Simulation summary

Nb2V3W2 [C2/m] by r2SCAN → formation energy relative to the convex hull 87 meV per atom, cohesive energy (E_coh) 6.12 eV/atom, DOS at E_F 1.10 per eV per atom, bare electronic specific heat coefficient γ 18.06 mJ/(mol K²), mass density 10.9 g cm⁻³, formation enthalpy with spin-orbit coupling 0.006 eV/atom
Ge1 Rh2 Sb1 [Pmn21, orthorhombic] by r2SCAN → formation energy relative to the convex hull 17 meV per atom, cohesive energy (E_coh) 4.88 eV/atom, DOS at E_F 0.15 per eV per atom, bare electronic specific heat coefficient γ 1.44 mJ/(mol K²), mass density 9.83 g cm⁻³, formation enthalpy with spin-orbit coupling -0.546 eV/atom
ThCoGeN [P4/nmm] by r2SCAN → formation energy relative to the convex hull 0.0 meV per atom, cohesive energy (E_coh) 5.86 eV/atom, DOS at E_F 0.29 per eV per atom, bare electronic specific heat coefficient γ 2.68 mJ/(mol K²), mass density 9.01 g cm⁻³, formation enthalpy with spin-orbit coupling -1.028 eV/atom
As1 Se1 Sn2 [I41/amd, tetragonal] by r2SCAN+rVV10 → formation energy relative to the convex hull 49 meV per atom, cohesive energy (E_coh) 3.41 eV/atom, DOS at E_F 0.35 per eV per atom, bare electronic specific heat coefficient γ 3.28 mJ/(mol K²), mass density 6.49 g cm⁻³, formation enthalpy with spin-orbit coupling -0.230 eV/atom